First-principles data

the Bethe-Salpeter equation (on r²SCAN's bands) gives Sn₂(BF₄)F₃ in P31m a binding energy of the lowest singlet exciton by the Bethe-Salpeter equation of 0.909 eV, a height of the first bright exciton above the lowest singlet of 338 meV, a total oscillator strength of the first bright exciton of 2.12 per nm³ and a height of the lowest singlet exciton above the lowest triplet of 826.4 meV.
the Bethe-Salpeter equation (on r²SCAN's bands) gives KSbO2 in C2/c a binding energy of the lowest singlet exciton by the Bethe-Salpeter equation of 0.479 eV, a separation of the lowest singlet from the first that isn't dark of 334 meV and a height of the lowest singlet exciton above the lowest triplet of 272.0 meV.
the Bethe-Salpeter equation (on r²SCAN's bands) predicts that NH₄GaF₃ in Fm-3m has a binding energy of the lowest singlet exciton by the Bethe-Salpeter equation of 1.242 eV, a height of the first bright exciton above the lowest singlet of 0.000 meV, a total oscillator strength of the first bright exciton of 9.87 per nm³, a best-polarised oscillator strength of the first bright exciton of 9.9 per nm³ and a splitting between the lowest singlet and triplet excitons of 1568.7 meV.
the Bethe-Salpeter equation (on r²SCAN's bands) gives Cd2SCl2 in I-4m2 a binding energy of the lowest singlet exciton by the Bethe-Salpeter equation of 0.287 eV, a height of the first bright exciton above the lowest singlet of 0.000 meV and a total oscillator strength of the first bright exciton of 1.11 per nm³.
the Bethe-Salpeter equation (on r²SCAN's bands) gives Li3NbO4 in Pmn21 (gap: G0W0) a binding energy of the lowest singlet exciton by the Bethe-Salpeter equation of 2.471 eV, a height of the first bright exciton above the lowest singlet of 156 meV, a separation of the lowest singlet from the first that isn't dark of 40 meV, a total oscillator strength of the first bright exciton of 0.17 per nm³, a best-polarised oscillator strength of the first bright exciton of 0.5 per nm³ and a height of the lowest singlet exciton above the lowest triplet of 442.9 meV.
the Bethe-Salpeter equation (on r²SCAN's bands) gives PbUO₂F₄ in C2/m a binding energy of the lowest singlet exciton by the Bethe-Salpeter equation of 2.202 eV, a height of the first bright exciton above the lowest singlet of 1192 meV and a height of the lowest singlet exciton above the lowest triplet of 769.8 meV.
the Bethe-Salpeter equation (on r²SCAN's bands) gives HgHCO₃ in P-1 a binding energy of the lowest singlet exciton by the Bethe-Salpeter equation of 0.982 eV, a height of the first bright exciton above the lowest singlet of 52 meV, a separation of the lowest singlet from the first that isn't dark of 52 meV, a total oscillator strength of the first bright exciton of 5.80 per nm³, a best-polarised oscillator strength of the first bright exciton of 17.4 per nm³ and a height of the lowest singlet exciton above the lowest triplet of 708.6 meV.
the Bethe-Salpeter equation (on r²SCAN's bands) gives CdTi(BO3)2 in P312 (gap: G0W0) a binding energy of the lowest singlet exciton by the Bethe-Salpeter equation of 0.891 eV, a height of the first bright exciton above the lowest singlet of 95 meV, a separation of the lowest singlet from the first that isn't dark of 0.000 meV, a total oscillator strength of the first bright exciton of 1.07 per nm³, a best-polarised oscillator strength of the first bright exciton of 1.6 per nm³ and a height of the lowest singlet exciton above the lowest triplet of 217.7 meV.
the Bethe-Salpeter equation (on r²SCAN's bands) gives LiCa₂NS in P4/mmm (gap: G0W0) a binding energy of the lowest singlet exciton by the Bethe-Salpeter equation of 0.158 eV, a separation of the first bright exciton from the lowest singlet of 0.000 meV, a separation of the lowest singlet from the first that isn't dark of 0.000 meV, a total oscillator strength of the first bright exciton of 0.21 per nm³, a best-polarised oscillator strength of the first bright exciton of 0.3 per nm³ and a height of the lowest singlet exciton above the lowest triplet of 4.6 meV.
the Bethe-Salpeter equation (on r²SCAN's bands) predicts that lithium orthovanadate (Li₃VO₄) in P6₃mc has a binding energy of the lowest singlet exciton by the Bethe-Salpeter equation of 2.865 eV, a height of the first bright exciton above the lowest singlet of 308 meV, a total oscillator strength of the first bright exciton of 0.58 per nm³, a best-polarised oscillator strength of the first bright exciton of 0.9 per nm³ and a height of the lowest singlet exciton above the lowest triplet of 381.8 meV.
the Bethe-Salpeter equation (on r²SCAN's bands) predicts that KAsS₂ in C2/c has a binding energy of the lowest singlet exciton by the Bethe-Salpeter equation of 0.552 eV and a height of the lowest singlet exciton above the lowest triplet of 224.3 meV.
the Bethe-Salpeter equation (on r²SCAN's bands) predicts that BaTiSi₃O₉ in P-6c2 (gap: G0W0) has a binding energy of the lowest singlet exciton by the Bethe-Salpeter equation of 1.671 eV, a height of the first bright exciton above the lowest singlet of 14 meV, a separation of the lowest singlet from the first that isn't dark of 14 meV, a total oscillator strength of the first bright exciton of 0.38 per nm³, a best-polarised oscillator strength of the first bright exciton of 1.1 per nm³ and a height of the lowest singlet exciton above the lowest triplet of 228.2 meV.
the Bethe-Salpeter equation (on r²SCAN's bands) gives AlSn₂Cl₇ in P31m a binding energy of the lowest singlet exciton by the Bethe-Salpeter equation of 0.709 eV, a height of the first bright exciton above the lowest singlet of 257 meV, a total oscillator strength of the first bright exciton of 0.30 per nm³, a best-polarised oscillator strength of the first bright exciton of 0.9 per nm³ and a height of the lowest singlet exciton above the lowest triplet of 491.8 meV.
the Bethe-Salpeter equation (on r²SCAN's bands) gives cesium magnesium chloride (CsMgCl₃) in P6₃/mmc a binding energy of the lowest singlet exciton by the Bethe-Salpeter equation of 0.853 eV, a height of the first bright exciton above the lowest singlet of 241 meV, a separation of the lowest singlet from the first that isn't dark of 241 meV, a total oscillator strength of the first bright exciton of 9.01 per nm³, a best-polarised oscillator strength of the first bright exciton of 13.5 per nm³ and a height of the lowest singlet exciton above the lowest triplet of 175.5 meV.
the Bethe-Salpeter equation (on r²SCAN's bands) predicts that karrooite (magnesium dititanate) has a binding energy of the lowest singlet exciton by the Bethe-Salpeter equation of 0.699 eV, a height of the first bright exciton above the lowest singlet of 182 meV, a separation of the lowest singlet from the first that isn't dark of 182 meV, a total oscillator strength of the first bright exciton of 2.15 per nm³, a best-polarised oscillator strength of the first bright exciton of 6.4 per nm³ and a height of the lowest singlet exciton above the lowest triplet of 35.2 meV.
the Bethe-Salpeter equation (on r²SCAN's bands) gives KNaO in P4/nmm a binding energy of the lowest singlet exciton by the Bethe-Salpeter equation of 0.650 eV, a height of the first bright exciton above the lowest singlet of 0.000 meV, a separation of the lowest singlet from the first that isn't dark of 0.000 meV, a total oscillator strength of the first bright exciton of 2.50 per nm³, a best-polarised oscillator strength of the first bright exciton of 3.7 per nm³ and a height of the lowest singlet exciton above the lowest triplet of 111.3 meV.
the Bethe-Salpeter equation (on r²SCAN's bands) gives C5H4O3N4 in P1 a binding energy of the lowest singlet exciton by the Bethe-Salpeter equation of 1.379 eV, a height of the first bright exciton above the lowest singlet of 0.000 meV, a total oscillator strength of the first bright exciton of 1.94 per nm³, a best-polarised oscillator strength of the first bright exciton of 5.8 per nm³ and a splitting between the lowest singlet and triplet excitons of 1318.3 meV.
the Bethe-Salpeter equation (on r²SCAN's bands) gives BNH₂ in Pmn2₁ a binding energy of the lowest singlet exciton by the Bethe-Salpeter equation of 0.836 eV, a height of the first bright exciton above the lowest singlet of 0.000 meV, a total oscillator strength of the first bright exciton of 0.18 per nm³ and a height of the lowest singlet exciton above the lowest triplet of 313.9 meV.
the Bethe-Salpeter equation (on r²SCAN's bands) gives lithium aluminate (LiAlO₂) in P6₃mc (gap: HSE06) a binding energy of the lowest singlet exciton by the Bethe-Salpeter equation of 0.745 eV, a height of the first bright exciton above the lowest singlet of 0.000 meV, a total oscillator strength of the first bright exciton of 10.20 per nm³, a best-polarised oscillator strength of the first bright exciton of 15.3 per nm³ and a height of the lowest singlet exciton above the lowest triplet of 177.7 meV.
the Bethe-Salpeter equation (on r²SCAN's bands) gives P₂S in C222₁ a binding energy of the lowest singlet exciton by the Bethe-Salpeter equation of 0.505 eV, a height of the first bright exciton above the lowest singlet of 16 meV, a separation of the lowest singlet from the first that isn't dark of 0.000 meV, a total oscillator strength of the first bright exciton of 0.16 per nm³ and a height of the lowest singlet exciton above the lowest triplet of 256.2 meV.
the Bethe-Salpeter equation (on r²SCAN's bands) gives cubic perovskite CsCaF3 in Pm-3m (gap: G0W0) a binding energy of the lowest singlet exciton by the Bethe-Salpeter equation of 1.374 eV, a height of the first bright exciton above the lowest singlet of 0.000 meV, a total oscillator strength of the first bright exciton of 21.67 per nm³, a best-polarised oscillator strength of the first bright exciton of 21.7 per nm³ and a height of the lowest singlet exciton above the lowest triplet of 301.3 meV.
the Bethe-Salpeter equation (on r²SCAN's bands) gives antimony trisulfide (Sb₂S₃) in Fdd2 (gap: G0W0) a binding energy of the lowest singlet exciton by the Bethe-Salpeter equation of 0.307 eV, a separation of the first bright exciton from the lowest singlet of 119 meV, a separation of the lowest singlet from the first that isn't dark of 0.000 meV, a total oscillator strength of the first bright exciton of 0.18 per nm³ and a best-polarised oscillator strength of the first bright exciton of 0.5 per nm³.
the Bethe-Salpeter equation (on r²SCAN's bands) gives RbNaSiO₃ in P2₁ a binding energy of the lowest singlet exciton by the Bethe-Salpeter equation of 0.929 eV, a height of the first bright exciton above the lowest singlet of 0.000 meV, a total oscillator strength of the first bright exciton of 0.26 per nm³ and a height of the lowest singlet exciton above the lowest triplet of 178.6 meV.
the Bethe-Salpeter equation (on r²SCAN's bands) predicts that CsAuSe in Cmcm has a binding energy of the lowest singlet exciton by the Bethe-Salpeter equation of 0.385 eV.